First-principles data

compound, space group, functional, result
FrCe₂Br₈, P1̄, r2SCAN+U, Ce 5d PDOS per atom integrated over occupied states 1.9; Ce 4f PDOS per atom integrated over occupied states 1.0; centroid of the occupied Ce 4f PDOS (E_VBM = 0) -0.62 eV; Br 4p PDOS per atom integrated over occupied states 5.3; centroid of the occupied Br 4p PDOS (E_VBM = 0) -1.74 eV
BiScS₂, R3̄m, DFT (r2SCAN), centre of gravity of the occupied S 3p states with respect to the Fermi energy -3.29 eV
Nb₂AuAl₃(112̄0) surface, P6₃/mmc, r2SCAN+rVV10, E_vac − E_F 4.6 eV
rhombohedral KNbO₃, R3m, hybrid DFT (HSE06), calculated lowest direct bandgap 4.617 eV